First-principles data

vdW-DF-cx run on orthorhombic La2ScNb (Pmm2) finished: unit cell volume (Z = 1) = 103.5 Å³